DFT results

According to r2SCAN, TiTa2Ir [Ama2] has a theoretical Eg^SOC of 0.00 eV.

According to r2SCAN, Ba3(CN2)2 [Immm] has a density of electronic states at εF of 0.12 per eV per atom.

At the r2SCAN level, Ti5IrPt4 [P4/mmm] shows a plasma energy ħω_p of 4.61 eV, an rms Fermi velocity ⟨v_F²⟩^(1/2) of 4.42 ×10⁵ m/s, a product of resistivity and mean free path of 10.8 ×10⁻¹⁶ Ω m², a plasma frequency along the direction where it is lowest of 3.92 eV, an ωp,max of 4.92 eV and a product of resistivity and electron mean free path along the most favourable axis of 9.46 ×10⁻¹⁶ Ω m².

At the HSE06 + SOC level, CaAu2SnS4 [I222] shows an intrinsic S at T = 900 K (DOS scattering model) of -447 μV K⁻¹.

According to r2SCAN+rVV10 with HSE06 band edges, In2O3(100) [Ia-3] covered by Ta3Al2C(100) [P4132] (remark: this method failed a lab check: a barrier's change between two metals on one substrate) has an electron injection barrier of -0.506 eV and a hole injection barrier of 3.11 eV.

At the HSE06 + SOC level, electrons in Ca3Ta4O12F2 [R-3m] shows a Seebeck coefficient (1e+18 cm⁻³ doping, 600 K) of -663 μV K⁻¹, a Seebeck coefficient (1e+19 cm⁻³ doping, 600 K) of -466 μV K⁻¹, a Seebeck coefficient (1e+20 cm⁻³ doping, 600 K) of -278 μV K⁻¹ and a Seebeck coefficient (1e+21 cm⁻³ doping, 600 K) of -120 μV K⁻¹.

According to r2SCAN+rVV10, NaRhTe2 [P-3m1] has a formation enthalpy of -0.69 eV/atom.

According to r2SCAN, Sr2PtSi2 [C2/m] has a R(450 nm) of 37 %, a R(550 nm) of 42 %, a R(633 nm) of 37 % and a R(650 nm) of 37 %.